r2SCAN+rVV10 predicts that TlF (space group Pbcm) has a total magnetic moment of 0.00 μB/formula unit.

r2SCAN+rVV10 gives tetragonal As1 Te4 Y5 (space group I4/mmm) a total magnetic moment of 0.00 μB/formula unit.

LDA predicts that orthorhombic Bi3 Cd2 Na3 (space group Cmcm) has a total magnetic moment of 0.00 μB/formula unit.

r²SCAN predicts that cubic Be2 Co1 Ir1 (space group Fm-3m) has a total magnetic moment of 0.00 μB/formula unit.

r²SCAN predicts that epsilon-MoO3 has a total magnetic moment of 0.00 μB/formula unit.

rMS-RPBEl predicts that FeNi (space group R-3m) has a total magnetic moment of 3.40 μB/formula unit.

r2SCAN+rVV10 gives trigonal Bi4 In3 Li1 Zn1 (space group P3m1) a total magnetic moment of 0.00 μB/formula unit.

r²SCAN gives Ca16Y31CoO64 (space group R-3m) a total magnetic moment of 0.00 μB/formula unit.

GAM predicts that PbPr2Sc2O7 (space group I4/mmm) (remark: another spin order may be lower) has a total magnetic moment of 4.00 μB/formula unit.

r²SCAN predicts that cubic F22 In3 Lu3 Si1 (space group Fm-3m) has a total magnetic moment of 0.00 μB/formula unit.

r²SCAN gives monoclinic Ag1 Ge1 Ir1 O6 (space group C2/c) a total magnetic moment of 0.00 μB/formula unit.

MS-B86bl gives cubic Mn1 Ni1 Zn6 (space group Fm-3m) (remark: not the ground state) a total magnetic moment of 2.56 μB/formula unit.

GGA-PBE predicts that tetragonal Nb3 Si1 (space group I-4) has a total magnetic moment of 0.00 μB/formula unit.

r²SCAN gives tetragonal Ca1 Te5 Ti2 (space group P4/mmm) (remark: the magnetic order is undecided) a total magnetic moment of 2.25 μB/formula unit.

r²SCAN predicts that tetragonal Ba1 Nb2 O6 Ta2 (space group P4/mmm) has a total magnetic moment of 0.00 μB/formula unit.

r²SCAN predicts that Mg2Be2P2S (space group R-3m) has a total magnetic moment of 0.00 μB/formula unit.